DFT results

zircon-type ZrSiO4, N–N defect pair (N(O)–N(O)) by HSE -> metastable transition level above valence band (+2/+1) 1.72 eV, metastable transition level below conduction band (+2/+1) 4.73 eV, metastable transition level above valence band (0/-1) 3.78 eV, metastable transition level below conduction band (0/-1) 2.67 eV, metastable transition level above valence band (-1/-2) 2.93 eV, metastable transition level below conduction band (-1/-2) 3.52 eV
tetragonal SrTe3 (P4/mmm) by r²SCAN+rVV10 -> plasma frequency 7.30 eV, rms Fermi velocity 15.2 ×10⁵ m/s, resistivity times mean free path 14.1 ×10⁻¹⁶ Ω m², lowest plasma frequency 7.15 eV, highest plasma frequency 7.38 eV, resistivity times mean free path along best axis 14.0 ×10⁻¹⁶ Ω m²
monoclinic CsRbLi2ZrSe4 (P2) by GGA-PBEsol -> lowest optical phonon at the zone centre (negative if imaginary) 24.91 cm⁻¹, mean electronic relative permittivity 4.255, long-wavelength refractive index (mean over directions) 2.063
zinc-blende GaAs, migration of the Sc(Ga)–V(Ga) pair, -3 charge state by HSE (remark: this method missed its lab check) -> migration barrier (in all three dimensions) 2.07 eV
tetragonal Pt5Ni3 (P4/mmm), collinear AFM, moments changing sign from one (110) plane to the next by GGA-PBEsol -> density of states within about 0.4 eV of the Fermi level 1.734 states/eV per atom, largest spin moment on one atom 0.308 μB, energy relative to the ferromagnetic start 27.31 meV per Ni atom
Tl2BaNbCl8 (P2/m) by HSE -> computed least direct gap 1.82 eV
HfTiSi2S8 (I-4m2), -2.25% uniaxial strain along [100], other dimensions held by r²SCAN (remark: without LO-TO splitting) -> highest zone-center phonon 619 cm-1
orthorhombic Sc5Si6 (Cmmm) by r²SCAN with the coupling to phonons -> Sommerfeld coefficient γ in r2SCAN, with any correction for spin-orbit coupling 11.58 mJ/(mol K²)